Within r2SCAN+rVV10, triclinic C14H14N4O4 (P-1, triclinic) is found to have a cell volume (Z = 1) of 324.7 Å³.